Q: What does PET-OMAD-S (machine-learned potential) give for NbVRu₃Ge₂ (R3m)?
A: The formation enthalpy is -0.39 eV/atom.

Q: What does r²SCAN+rVV10 give for melt-quenched amorphous BaO/La₂O₃/K₂O-doped SiO₂ (8.7 mol% BaO, 6 mol% La₂O₃ and 3.3 mol% K₂O) (remark: a learned potential made the glass; this method failed its lab check; its conductivities tend to be low)?
A: The Allen-Feldman thermal conductivity at 100 K is 0.358 W/(m K), the Allen-Feldman thermal conductivity at 150 K is 0.481 W/(m K), the Allen-Feldman thermal conductivity at 200 K is 0.569 W/(m K), the Allen-Feldman thermal conductivity at 250 K is 0.633 W/(m K), the Allen-Feldman thermal conductivity at 400 K is 0.751 W/(m K) and the Allen-Feldman thermal conductivity at 500 K is 0.794 W/(m K).

Q: What does DFT (PBEsol) give for HfGeO4 (P-421m) (remark: without LO-TO splitting)?
A: The ω_max(Γ) is 803 cm-1.

Task: estimate the HSE06 + spin-orbit coupling result for electrons in SrCuSbTe3 (P21/m).
Answer: peak relaxation-time-normalized power factor at room temperature 4.4 ×10¹⁰ W/(m K² s), peak relaxation-time-normalized power factor at 600 K 10 ×10¹⁰ W/(m K² s) and peak relaxation-time-normalized power factor at 900 K 16 ×10¹⁰ W/(m K² s)

Task: estimate the DFT (r2SCAN) result for Co₂NiPd₆ (C2/m).
Answer: mean Bader effective charge QB of Co 0.52 e, mean Bader effective charge QB of Ni 0.28 e and mean Bader effective charge QB of Pd -0.22 e

Q: What does r²SCAN+rVV10 give for Na₂Ba₂BiSb (P6̄m2)?
A: The energy above the ground-state hull is 41 meV per atom, the cohesive energy per atom is 2.99 eV/atom, the calculated density is 5.12 g/cc and the ΔEf with SOC is -0.971 eV/atom.

Task: estimate the DFT (r2SCAN) result for Sr₂YSnO₆ (P2₁/c).
Answer: computed full band gap of the gapped spin channel 5.21 eV

Task: estimate the PET-OMat-S (machine-learned potential) result for Mg₄Ti₄FeRu₃Ni₄ (P4̄3m).
Answer: average volume per atom 13.9 A^3/atom

Task: estimate the hybrid DFT (HSE06) result for BaVZnF6 (P312).
Answer: softest optical mode frequency at q = 0 (negative if unstable) 82.21 cm-1

Q: What does DFT (r2SCAN) give for Zr₂TiAl (P4/mmm)?
A: The shear modulus μ is 46.8 GPa, the modulus of elasticity is 120 GPa, the Poisson's ratio σ is 0.29, the calculated density is 5.43 g/cc, the modulus of hydrostatic compression is 92.7 GPa and the elastic anisotropy (universal index) is 2.3.

Task: estimate the PBEsol + spin-orbit coupling result for YTe₂ (P4/nmm).
Answer: resistivity ρa at room temperature 20 μΩ-cm and electrical resistivity along the c axis at room temperature 490 μΩ-cm

Task: estimate the DFT (r2SCAN) result for ScInS₂ (P6₃/mmc).
Answer: energy above the ground-state hull 42 meV per atom, cohesive energy per atom 4.59 eV/atom and calculated density 4.13 g/cc

Task: estimate the DFT (r2SCAN) result for BaMoWO₆ (P3̄1c).
Answer: formation enthalpy -2.50 eV/atom

Task: estimate the DFT (r2SCAN) result for LiCaAs (Pnma).
Answer: energy above the ground-state hull 0.0 meV per atom, cohesive energy per atom 3.41 eV/atom and calculated density 3.30 g/cc

Q: What does hybrid DFT (HSE06) give for LuNiGa₂ (Cmcm)?
A: The average volume per atom is 16.5 A^3/atom.

Task: estimate the r²SCAN+rVV10 result for ZrTe₃(001) (P2₁/m) on Cu(100) (Fm3̄m).
Answer: work of separation W_sep 1.29 J/m2, shortest nearest-neighbor distance across the interface 2.56 angstrom and contact potential difference Φ(ZrTe₃) − Φ(Cu) 0.310 eV